First-principles data

Crystal & Space group & Functional & Result \\
\hline
KCaAs & P$\bar{6}$m2, No. 187 & r2SCAN+rVV10 & volume of the unit cell (3 atoms) 107.1 Å³ \\
GeSi$_3$ & P3m1, No. 156 & PET-OMAD-S (machine-learned potential) & cell volume V 82.36 Å³; number of formula units Z 1 \\
CsSbCl$_6$ & R$\bar{3}$m, No. 166 & HSE06 & unit cell volume (hexagonal axes, Z = 3) 837.4 Å³ \\
NbIr2 & P6/mmm & TPSS & unit cell volume (Z = 1) 46.76 Å³ \\
orthorhombic TlFeO₂ & Ima2, orthorhombic & r2SCAN+U+rVV10 & volume of the unit cell (Z = 4) 254.2 Å³; volume per atom 15.89 Å³ \\
WRu$_2$Co & Pmm2, No. 25 & SevenNet-l3i5 (machine-learned potential) & conventional cell volume 109.6 Å³; number of atoms in the cell 8 \\
KNa$_2$P & Fm$\bar{3}$m, No. 225 & PET-OMat-S (machine-learned potential) & cell volume 384.1 Å³; number of atoms in the cell 16 \\
MoPd4 & I4/mmm & HSE06 & unit cell volume (Z = 2) 148.7 Å³; volume per atom 14.87 Å³ \\
NiZnAl$_2$ & P2$_1$/m, No. 11 & MACE-MPA-0 (machine-learned potential) & unit cell volume (Z = 2) 112.7 Å³ \\
scheelite-type HfGeO$_4$ & - & r²SCAN & unit-cell volume (Z = 4) 247.7 Å³; volume per atom 10.32 Å³ \\
SrW$_6$Br$_6$Cl$_8$ & R$\bar{3}$, No. 148 & r²SCAN & unit cell volume (hexagonal axes) 1979 Å³; number of atoms in the cell 63 \\
RuB & I41md & HSE06 & volume of the conventional unit cell (8 atoms) 79.50 Å³ \\
ZnSnF$_4$ & P$\bar{1}$, No. 2 & r²SCAN & cell volume (Z = 2) 163.6 Å³ \\
marcasite LiO2 & Pnnm & r²SCAN & unit-cell volume (6 atoms) 53.76 Å³ \\
Zr$_2$NbCN$_2$ & I4mm, No. 107 & PBE & volume of the conventional unit cell (Z = 2) 143.2 Å³ \\
K$_2$Cd(O$_2$)(SeO$_4$)$_2$ & P$\bar{1}$, No. 2 & r²SCAN & unit cell volume 241.8 Å³; number of formula units Z 1 \\
MgTaRuIr & F$\bar{4}$3m, No. 216 & HSEsol & unit cell volume (Z = 4) 235.9 Å³ \\
Hg$_3$RbNa$_2$BiAs & P3m1, No. 156 & r²SCAN & cell volume V 247.8 Å³; number of formula units Z 1 \\
Os$_4$FeGa$_5$ & P4/mmm, No. 123 & PBEsol & cell volume (10 atoms) 133.3 Å³ \\
TlLa$_{11}$Mo$_{12}$N$_{36}$ & C2, No. 5 & HSEsol & volume of the conventional unit cell 1873 Å³; number of atoms in the cell 120 \\
AmTeO$_5$ & P$\bar{1}$, No. 2 & r²SCAN & conventional cell volume 192.1 Å³; number of formula units Z 2 \\
wurtzite ZnS & - & vdW-DF3-opt2 & unit cell volume (Z = 2) 78.76 Å³ \\
PdCo$_2$Pt$_5$Ni$_2$ & P2/m, No. 10 & PBEsol & cell volume 133.1 Å³; number of formula units Z 1 \\
FeCo$_5$Ni$_{12}$ & Cmmm, No. 65 & PBEsol & cell volume V (36 atoms) 375.8 Å³ \\
MgRh2Ir & Imm2 & r²SCAN & unit cell volume (8 atoms) 113.7 Å³; volume per atom 14.21 Å³ \\
BeMg$_3$S$_2$Se$_2$ & R3m, No. 160 & r²SCAN & unit cell volume (hexagonal axes, Z = 3) 531.1 Å³; volume per atom 22.13 Å³ \\
Mg$_2$Ni$_3$N & R$\bar{3}$m, No. 166 & PBE & unit cell volume (hexagonal axes) 213.7 Å³; number of atoms in the cell 18 \\
BaCaZn & P4/nmm & PBEsol & unit cell volume 203.7 Å³; number of formula units Z 2; volume per atom 33.95 Å³ \\
RuAl & P$\bar{6}$m2, No. 187 & LDA & unit-cell volume (2 atoms) 26.86 Å³ \\
NaLi$_3$TiTeSe$_3$ & Pnma, No. 62 & r2SCAN+rVV10 & unit cell volume 887.0 Å³; number of formula units Z 4 \\
RbPt$_2$Se$_3$ & R$\bar{3}$m, No. 166 & r²SCAN & unit cell volume (hexagonal axes, 36 atoms) 978.3 Å³ \\
Ti$_5$Al$_2$C$_3$ & R$\bar{3}$m, No. 166 & HSE06 & unit cell volume (hexagonal axes) 389.4 Å³; number of formula units Z 3 \\